Simulation summary

compound; space group; theory; result
C14H20FNOS; P21; r2SCAN+rVV10; cell volume (Z = 2) 662.7 Å³
USeS; P-62m; r²SCAN; "cell volume 199.4 Å³; number of formula units Z 3"
Al4CuAg2Ir; P3m1; SevenNet-0 (machine-learned potential); cell volume (8 atoms) 128.2 Å³
CdCuAgGeSe2S2; C2; PBE0-1/3; cell volume (Z = 2) 368.2 Å³
MnBiPbO6; P-31c; r²SCAN; "cell volume (Z = 2) 234.7 Å³; volume per atom 13.04 Å³"
beta-BiI; -; r2SCAN+rVV10; cell volume (Z = 8) 641.9 Å³
W3PN2; R32; PBEsol; "cell volume (hexagonal axes) 211.5 Å³; number of atoms in the cell 18"
Hf3Si3N8; Imm2; LDA; "cell volume 304.4 Å³; number of formula units Z 2; volume per atom 10.87 Å³"
NaFe5O8; P4332; r2SCAN+U; "cell volume 604.2 Å³; number of formula units Z 4"
rock-salt PbTe; -; PET-OMAD-S (machine-learned potential); cell volume (8 atoms) 267.1 Å³
LaZnAl; Imm2; LDA; cell volume (Z = 4) 259.7 Å³
Cd2SeTe; R3m; PBE; "cell volume (hexagonal axes) 391.8 Å³; number of atoms in the cell 12"